Calculated properties

formula; space group; functional; result
Hg2Tl4Cl3F; C222, No. 21; DFT-PBEsol; "unit cell volume 628.4 Å³; number of formula units Z 2; volume per atom 31.42 Å³"
ZrGeSb; P4/nmm, No. 129; DFT-r2SCAN; unit cell volume (Z = 2) 127.1 Å³
Li2MgPb; P63/mmc, No. 194; PW91; cell volume (8 atoms) 187.3 Å³
Rb2LiBi; Cmcm, No. 63; DFT-HSE06; conventional cell volume (16 atoms) 666.2 Å³
Zn4SSe2Te; Fmm2, No. 42; Stillinger-Weber (force field); "volume of the conventional unit cell 752.8 Å³; number of formula units Z 4; volume per atom 23.53 Å³"
Mn4FeO8; C2/m, No. 12; r2SCAN+U; "unit-cell volume 302.9 Å³; number of formula units Z 2; volume per atom 11.65 Å³"
Co4Ge; C2/c, No. 15; DFT-PBEsol; unit-cell volume (Z = 4) 218.6 Å³
beta-SrAl2O4; P6322, No. 182; DFT-HSE06; unit cell volume (14 atoms) 196.2 Å³
ScAgZnAl; F-43m; HSE12; cell volume (16 atoms) 274.7 Å³
ordered HgTe0.25S0.75; P-43m, No. 215; DFT (LDA); "volume of the unit cell 215.2 Å³; number of atoms in the cell 8"
Ag16Cd7CrSi8O32; C2, No. 5; DFT-r2SCAN; unit cell volume (Z = 2) 1699 Å³
ordered Sn0.25Ge0.75Se; Pm, No. 6; DFT-PBEsol; "unit cell volume 184.8 Å³; number of atoms in the cell 8; volume per atom 23.11 Å³"
Cd2SeS; R3m; Stillinger-Weber (force field); "volume of the conventional unit cell (hexagonal axes) 314.8 Å³; number of formula units Z 3"
portlandite Ca(OH)2; -; optB86b-vdW; "unit cell volume 53.30 Å³; number of atoms in the cell 5"
InRuSbO6; P42nm, No. 102; DFT-r2SCAN; "conventional cell volume 210.6 Å³; number of formula units Z 2"
Zr2NO; R-3m, No. 166; DFT (LDA); unit cell volume (hexagonal axes, 12 atoms) 139.8 Å³
chalcopyrite AgGaS2; I-42d, No. 122; DFT-PBEsol; "cell volume V (Z = 4) 334.8 Å³; volume per atom 20.92 Å³"
NbSe; Pm-3m, No. 221; DFT (LDA); "unit cell volume 121.5 Å³; number of atoms in the cell 6; volume per atom 20.25 Å³"
Zr3RuZn2; P4/mmm; DFT-PBEsol; "unit cell volume (Z = 1) 105.1 Å³; volume per atom 17.51 Å³"
GaSn2Cl5; I4/mcm, No. 140; r2SCAN+rVV10; cell volume V (32 atoms) 827.8 Å³
ordered PbTe0.5S0.5; Imma, No. 74; DFT-PBEsol; unit cell volume (16 atoms) 457.3 Å³
2H-WTe2; P63/mmc; LDA+SOC; "unit cell volume 144.6 Å³; number of formula units Z 2; volume per atom 24.10 Å³"
LaIrAuGa2; P4/nmm; DFT-PBEsol; unit cell volume (10 atoms) 196.3 Å³
Ti3Mo2; I4/mmm, No. 139; DFT-r2SCAN; unit-cell volume (Z = 2) 162.0 Å³